{"compound": "Ti4V3Ni5", "space_group": "No. 38", "method": "DFT-r2SCAN", "states at the Fermi level per eV per atom of its element (Ti 3d)": 1.08, "states at the Fermi level per eV per atom of its element (V 3d)": 1.05, "states at the Fermi level per eV per atom of its element (Ni 3d)": 0.63}
{"compound": "PtAlIrO6", "space_group": "No. 163", "method": "DFT-r2SCAN", "electrons per atom (filled shells, O 2p)": 4.9, "band centre from the Fermi level (filled shells, O 2p) [eV]": -4.55}
{"compound": "AgGe3Te4", "space_group": "No. 6", "system": "(10-2) slab", "method": "DFT-r2SCAN", "surface energy [J/m²]": 0.2}
{"compound": "AlGeS", "space_group": "No. 166", "method": "r²SCAN+rVV10", "rms displacement along one axis at 0 K (Al) [Å]": 0.054, "rms displacement along one axis at 0 K (Ge) [Å]": 0.044, "rms displacement along one axis at 0 K (S) [Å]": 0.054}